Computed values

K₂PdSe₁₀ (space group No. 55) was studied in r2SCAN+rVV10, where its unit-cell volume (Z = 4) equals 1507 Å³.
BaGa₂O₄ (barium gallate) (space group No. 40) was studied in r²SCAN, where its unit-cell volume (Z = 4) equals 441.8 Å³.